{"compound": "Cu3TaTe4", "space_group": "P-43m", "method": "r2SCAN+rVV10", "conventional cell volume [Å³]": 205.7, "number of formula units Z": 1, "volume per atom [Å³]": 25.71}